Calculated properties

Compound; Symmetry; System; Functional; Result
Pd6Ag5Sb; Immm; -; r²SCAN; calculated band gap including spin-orbit coupling 0.00 eV
ScMgIr2; P4/mmm; -; r²SCAN; calculated band gap including spin-orbit coupling 0.00 eV
CdZnTe (74.3% Cd); #216; disordered solid solution; HSE06; "calculated band gap including spin-orbit coupling 1.45 eV; calculated bowing constant of the band gap 0.27 eV"
HfTiRh2; #225; -; r²SCAN; calculated band gap including spin-orbit coupling 0.00 eV
BiScSe; #129; -; HSE06; calculated band gap including spin-orbit coupling 0.00 eV
Hf3Ti2Rh3; P63/mcm; -; r²SCAN; calculated band gap including spin-orbit coupling 0.00 eV
CdSn0.733Si0.267P2; I-42d; random alloy; HSE06; calculated band gap including spin-orbit coupling 1.54 eV
Co4PtAl5; #123; -; r²SCAN; calculated band gap including spin-orbit coupling 0.00 eV